formula; space group; case; functional; remark; result
CuAu-ordered GaAlAs2; P-4m2; Al migration by the vacancy mechanism, charge: 3, path: the easiest that leads in all three directions; r2SCAN on a learned potential's paths; -; 3D migration barrier via the mobile ion's own sites only 3.00 eV
V4WCr; P4/mmm; -; DFT (PBEsol); -; mean atomic volume 13.1 A^3/atom
SrMgZnIn2; I-4m2; -; r2SCAN meta-GGA; -; "principal EFG component Vzz at the In site -1.97 ×10²¹ V/m²; indium electric field gradient (EFG) asymmetry parameter 0.90; magnitude of e²qQ/h at the In site 36.8 MHz; maximum indium nuclear quadrupole resonance (NQR) frequency 5.72 MHz"
orthorhombic SrCuInS3; Cmcm; elements: metals; r2SCAN+rVV10; -; lowest antisite pair formation energy 1.13 eV
RbLaMnWO6; P21; -; r2SCAN+U shifted to the HSE06 gap; -; "lowest photon energy with direct absorption coefficient α_dir ≥ 1 μm⁻¹ 3.44 eV; calculated absorption onset relative to the band gap 0.24 eV; lowest photon energy with direct absorption coefficient α_dir ≥ 10 μm⁻¹ 3.66 eV; direct optical absorption coefficient α at λ = 589 nm 0.00 per μm; maximum theoretical PV efficiency for a 0.5-micrometer-thick absorber (direct absorption only) 1.5 %"
CoAsS; Pmn21; at 600 K; r2SCAN meta-GGA; -; "third- to second-order force ratio F3/F2 in percent at classical thermal displacements 16; percentage contribution of four-phonon processes to the scattering of heat-carrying phonons 7; coherences' conductivity κC as a percentage of total lattice thermal conductivity 0.00"
hexagonal GdRhGa; P-62m; -; DFT (PBEsol); -; "volumetric mass density 9.773 g/cm^3; mean nearest-neighbour distance 2.725 Å; lattice constant a 7.111 Å; c-axis lattice parameter 3.840 Å; mean distance d_avg of the 15 nearest atoms from the Gd site 3.219 Å"
cubic ruthenium ditelluride; Pa-3; -; r2SCAN meta-GGA; -; "1D u_rms(Ru) at 0 K 0.031 Å; 1D u_rms(Te) at 0 K 0.031 Å"
orthorhombic Mo5GaC2; Immm; -; time-dependent r2SCAN; -; energy loss at the strongest EEL peak by time-dependent density functional theory 24.7 eV
orthorhombic BaSbF5; Pbcm; -; r2SCAN meta-GGA; -; "average atomic basin volume of barium from Bader analysis 23.8 Å³; average atomic basin volume of antimony from Bader analysis 20.8 Å³; average atomic basin volume of fluorine from Bader analysis 15.5 Å³"
Ruddlesden–Popper Ba3Zr2O7; -; O vacancy, 2b position, fractional coordinates 0, 0, 0.5; DD-RSH-CAM; further charges may be stable; "trap level Et − Ev (+2/+1) 4.20 eV; trap depth Ec − Et (+2/+1) 1.73 eV; trap level Et − Ev (+1/0) 5.16 eV; trap depth Ec − Et (+1/0) 0.77 eV"
monoclinic W2FeNi6; C2/m; -; r2SCAN meta-GGA; -; mean atomic volume 11.7 A^3/atom